Calculated properties

Within r2SCAN meta-GGA, Ga3P2As (P3m1) is found to have a unit cell volume of 126.3 Å³ and a number of formula units Z of 1.
Within HSE06 hybrid DFT, NaLiRaSnTe4 (I-4) is found to have a unit cell volume (Z = 2) of 579.4 Å³.